Simulation summary

La₆BO₆N₃ (space group Cmcm) by r2SCAN meta-GGA => volume of the unit cell (64 atoms) 1007 Å³, volume per atom 15.74 Å³
magnesium metavanadate (MgV₂O₆) (space group I4/mmm) by r²SCAN+U => volume of the conventional unit cell (36 atoms) 991.8 Å³, volume per atom 27.55 Å³
Ca4SbI5 (space group C2/m) by r²SCAN+rVV10 => unit cell volume 756.4 Å³, number of formula units Z 2, volume per atom 37.82 Å³
Pt₃TiS₃Te₃Se₂ (space group Cm) by rev-vdW-DF2 => unit cell volume 528.6 Å³, number of formula units Z 2
CdAg₂GeTe₂Se₂ (space group C2) by r2SCAN meta-GGA => unit cell volume 466.6 Å³, number of formula units Z 2, volume per atom 29.16 Å³
La2TiGaS6 (space group Fm-3m) by DFT (PBE) => unit-cell volume (40 atoms) 858.3 Å³
Hf3TiC2S2 (space group P-3m1) by PET-OMAD-S (machine-learned potential) => unit-cell volume 222.5 Å³, number of formula units Z 2
hexagonal close-packed metallic lead by EAM (force field) => unit cell volume (2 atoms) 60.85 Å³
Eu₂GeN₂O₂ (space group P3̄m1) by SevenNet-0 (machine-learned potential) => volume of the conventional unit cell 117.0 Å³, number of formula units Z 1, volume per atom 16.72 Å³
Ni2B (space group P63/mmc) by DFT-LDA => conventional cell volume (Z = 2) 52.37 Å³
AlCoFe₆Ti₄ (space group P3̄m1) by r2SCAN meta-GGA => conventional cell volume (Z = 1) 159.8 Å³, volume per atom 13.32 Å³
Sr3Fe4O8Cl2 (space group R-3) by DFT (PBE) => cell volume (hexagonal axes, Z = 3) 898.1 Å³